* LiPbSb [F-43m, cubic]: B3PW91 volume 31.8 Å³/atom
* Ru2SbAs3 [Pm], 99Ru Mössbauer spectrum: r²SCAN mean isomer shift against Ru metal -0.46 mm/s
* AcBi2K3S6 [C2/m, monoclinic]: r2SCAN+rVV10 isochoric specific heat at 298 K 0.299 J/(g K)
* Pt2Ru3V4 [C2/m, monoclinic]: r²SCAN net moment 0.24 μB/atom
* Br8Cl2Sr5 [P4/n, tetragonal]: r2SCAN + SOC r2SCAN gap with the coupling 5.08 eV
* crystalline Ag/a-HfO2: r2SCAN with HSE06 band edges (remark: a learned potential made the glass; doubtful) hole barrier 3.707 eV
* cubic barium stannate [Pm-3m, cubic], temperature: 300, mass of: O, mass: 8.0: Boltzmann equation in the hybrid HSE06, with O's mass set to 8 mean lattice thermal conductivity at 300 K by the Boltzmann equation in HSE06, with one element's mass changed 10.24 W/(m K), lattice thermal conductivity in its best direction at 300 K by the Boltzmann equation in HSE06, with one element's mass changed 10.24 W/(m K), lattice thermal conductivity in its worst direction at 300 K by the Boltzmann equation in HSE06, with one element's mass changed 10.24 W/(m K), ratio of the best direction's lattice thermal conductivity to the worst's at 300 K by the Boltzmann equation in HSE06, with one element's mass changed 1.00, mean lattice thermal conductivity with one isotope of each element at 300 K by the Boltzmann equation in HSE06, with one element's mass changed 10.47 W/(m K), mean width of the phonons, as a share of their frequency, at 300 K by the Boltzmann equation in HSE06, with one element's mass changed 2.38 %
* AsSY [I4/mmm, tetragonal]: r²SCAN field gradient Vzz (S) -2.54 ×10²¹ V/m², field gradient's asymmetry (S) 0.00, quadrupole coupling size (S) 4.26 MHz, highest NQR line (S) 2.13 MHz